DFT results

compound & symmetry & method & result \\
\hline
V$_{5}$B$_{2}$As & I4/mcm & DFT (r2SCAN) & unit cell volume (32 atoms) 358.7 Å³ \\
ZrIr$_{2}$Ni & P4/mmm & HSE12s & unit cell volume 57.82 Å³; number of atoms in the cell 4 \\
Zr4N4At3Br & Fmm2 & vdW-DF2 & unit cell volume (48 atoms) 1294 Å³ \\
In$_{4}$Bi & P-3m1 & OFR2 & unit cell volume (Z = 1) 134.7 Å³; volume per atom 26.95 Å³ \\